{"compound": "trigonal CaAg2Se2", "space_group": "P-3m1", "method": "an optimally tuned hybrid (PBE-based)", "tuned fraction of short-range exact exchange [%]": 31.2, "Wannier spread Ω of the orbital used for tuning [Å²]": 2.62}